DFT results

Ti₂Sn₃O₁₀ in P4̄2₁m, #113 | DFT (r2SCAN) | unit cell volume (Z = 2) 342.6 Å³ | volume per atom 11.42 Å³
Al2PSb in R3m | DFT (PBEsol) | unit cell volume (hexagonal axes) 589.4 Å³ | number of atoms in the cell 24 | volume per atom 24.56 Å³
Ru₂CuAl₄ in R3̄m, #166 | SevenNet-0 (machine-learned potential) | unit cell volume (hexagonal axes) 294.3 Å³ | number of formula units Z 3
chalcopyrite silver aluminium selenide | r2SCAN+D4 | unit cell volume (16 atoms) 389.0 Å³
RbLaS2 in R3m | PET-MAD-S 1.6 (machine-learned potential) | unit cell volume (hexagonal axes, 12 atoms) 371.9 Å³ | volume per atom 30.99 Å³
1T-platinum diselenide | rev-vdW-DF2 | unit cell volume (Z = 1) 61.73 Å³ | volume per atom 20.58 Å³
CoNiTe₂ in P3̄m1, #164 | DFT (PBE) | unit cell volume 72.27 Å³ | number of atoms in the cell 4
Ba₃HfTi₂P₆ in C2/m, #12 | HSEsol+SOC | unit cell volume (Z = 2) 540.9 Å³